First-principles data

Crystal, Case, Method, Remark, Drift mobility μa along a at T = 300 K [cm²/(V s)], Drift mobility along the c axis at 300 K [cm²/(V s)]
2H delafossite silver aluminate, p-type conduction, PBEsol on HSE06 bands, -, 6.4, 6.1
CaC2-type barium peroxide, p-type conduction, PBEsol on HSE06 bands + SOC, "At their thermal speed the carriers would travel less than 0.5 nm between collisions, so transport in bands, which the calculation assumes, doesn't hold", 1.1, 3.3